Simulation summary

Task: estimate the GGA-PBE result for SiGe7 in R3.
Answer: volume of the conventional unit cell (hexagonal axes) 507.4 Å³ and number of atoms in the cell 24